Computed values

MnFe5PtCo [Amm2]; TASK; net spin moment 2.51 μ_B/atom